DFT results

With r2SCAN+SOC, we obtain for Hf5Co6Zn (Immm) a spin magnetisation of 0.27 T.

Calculations on V2WCo9 (R3m, no. 160) with r2SCAN+SOC yield a spin magnetisation of 0.42 T.

With r2SCAN+SOC, we obtain for V2FeAl (I4/mmm, no. 139) a spin magnetisation of 0.59 T.

With r2SCAN+SOC, we obtain for Mn2CoZnN (P4/mmm, no. 123) a spin magnetisation of 1.60 T.